PdCo4 [I4/m, tetragonal]
functional: PBEsol
conventional cell volume: 113.2 Å³
number of formula units Z: 2

MoO2Cl2 [Cmc21]
functional: r2SCAN+D4
conventional cell volume: 417.0 Å³
number of atoms in the cell: 20